1. Li6BeO4 in Fd-3m, temperature: 300, bands: hse06, carriers: holes, doping: 19: AMSET (r2SCAN's bands fitted to HSE06's, with spin-orbit coupling) rate at which polar phonons scatter holes in the pure crystal at 300 K 27.2 per ps, Seebeck coefficient with 10¹⁹ holes per cm³ at 300 K by AMSET 579 μV/K